Q: What does r2SCAN+rVV10 give for Lu3Sn2Ge3 (space group Cmcm)?
A: The density is 9.34 g/cm³, the energy above competing phases is 8 meV/atom, the cohesive energy is 4.79 eV/atom and the states at Fermi level is 0.41 per eV per atom.

Q: What does r2SCAN meta-GGA give for rubidium copper trichloride (space group C2/c)?
A: The density is 3.27 g/cm³, the energy above competing phases is -7 meV/atom and the cohesive energy is 3.08 eV/atom.

In the lab, HfB (Pnma) shows a density of 12.19 g/cm³ (orthorhombic, theoretical density).
Q: What does r2SCAN+rVV10 give for FeB-type hafnium monoboride (space group Pnma)?
A: The density is 12.25 g/cm³, the energy above competing phases is 11 meV/atom, the cohesive energy is 7.30 eV/atom and the states at Fermi level is 0.37 per eV per atom.

Task: estimate the r2SCAN meta-GGA result for PbHfF7 (space group P1).
Answer: density 6.17 g/cm³ and cohesive energy 4.93 eV/atom

Q: What does r2SCAN meta-GGA give for La2MgCrO6 (space group P-1)?
A: The density is 6.36 g/cm³, the energy above competing phases is -8 meV/atom and the cohesive energy is 6.20 eV/atom.

Q: What does DFT (PBE) give for Ti4PtCd (space group P4/mmm)?
A: The density is 7.96 g/cm³, the energy above competing phases is 91 meV/atom, the cohesive energy is 4.93 eV/atom and the states at Fermi level is 0.78 per eV per atom.

Q: What does r2SCAN meta-GGA give for magnesium hexafluorozirconate (space group R-3)?
A: The density is 3.12 g/cm³, the energy above competing phases is -3 meV/atom and the cohesive energy is 5.55 eV/atom.

Task: estimate the r2SCAN+rVV10 result for Rb2Cr3Te4 (space group Ibam).
Answer: density 4.75 g/cm³, energy above competing phases 87 meV/atom, cohesive energy 3.16 eV/atom and states at Fermi level 0.54 per eV per atom

In experiments on B2O3 (amorphous), the density is 1.85 g/cm³ (glass). In experiments on B2O3 (phase not stated), the cohesive energy is 6.18 eV per atom.
Task: estimate the r2SCAN meta-GGA result for boron oxide (space group I4_122).
Answer: density 0.28 g/cm³, energy above competing phases 44 meV/atom and cohesive energy 6.68 eV/atom

Task: estimate the r2SCAN meta-GGA result for LiScF4 (space group Cccm).
Answer: density 2.32 g/cm³, energy above competing phases 30 meV/atom and cohesive energy 5.39 eV/atom

Q: What does r2SCAN+U give for Li3Cr2SiF12 (space group Fddd)?
A: The density is 3.10 g/cm³ and the energy above competing phases is 78 meV/atom.

Q: What does DFT-LDA give for RbAuPo (space group P6_3/mmc)?
A: The density is 8.14 g/cm³ and the states at Fermi level is 0.06 per eV per atom.

Q: What does r2SCAN meta-GGA give for Heusler Ru2TiSi?
A: The density is 8.72 g/cm³ and the cohesive energy is 6.45 eV/atom.

Q: What does DFT (PBE) give for Li8MgGe (space group R-3m) (nonmagnetic calculation)?
A: The density is 1.43 g/cm³, the cohesive energy is 1.96 eV/atom and the states at Fermi level is 0.30 per eV per atom.

Task: estimate the r2SCAN+rVV10 result for Ba7SrTi8O24 (space group R3m).
Answer: density 5.93 g/cm³, energy above competing phases 2 meV/atom and cohesive energy 6.62 eV/atom

Task: estimate the r2SCAN meta-GGA result for Li6MgO4 (space group R-3m).
Answer: density 2.41 g/cm³ and cohesive energy 4.19 eV/atom